Ca4Cu4SbAs3 in I4mm, at 5 GPa
functional: r²SCAN
relative change in volume ΔV/V0: -6.371 %

Na3HgF6 in R3, external pressure of 4 GPa
functional: r²SCAN
relative change in volume ΔV/V0: -7.455 %